When monoclinic BaCuBSe3 in C2/m, monoclinic is calculated with r2SCAN+rVV10 (remark: has imaginary modes; without LO-TO splitting), the highest optical phonon frequency at Γ is 747 cm⁻¹.

When tetragonal CaNi2Sb2 in P4/nmm, tetragonal is calculated with r2SCAN, the ε_2 at 3 eV excluding the intraband (Drude) term is 8.7 and the ε_2 at 5 eV excluding the intraband (Drude) term is 6.9.

When glassy Al2O3-TiO2-SiO2 (molar ratio 51.5:30.3:18.2) is calculated with r2SCAN+rVV10 (remark: a learned potential made the glass; this method failed its lab check; its conductivities tend to be low), the thermal conductivity at 100 K from Allen-Feldman theory is 0.523 W/(m·K), the thermal conductivity at 150 K from Allen-Feldman theory is 0.816 W/(m·K), the thermal conductivity at 200 K from Allen-Feldman theory is 1.04 W/(m·K), the thermal conductivity at 250 K from Allen-Feldman theory is 1.21 W/(m·K), the thermal conductivity at 400 K from Allen-Feldman theory is 1.48 W/(m·K) and the thermal conductivity at 500 K from Allen-Feldman theory is 1.57 W/(m·K).

When monoclinic MnCr2Se6 in C2/m, monoclinic (at 300 K) is calculated with r2SCAN+rVV10 (remark: metallic, and in good metals electrons carry most of the heat; the lattice part leaves out scattering by electrons, so may be too high), the a-axis phonon thermal conductivity κ_ph is 3.4 W/(m·K), the lattice thermal conductivity κ_l in the b direction is 10 W/(m·K) and the c-axis lattice thermal conductivity is 4.9 W/(m·K).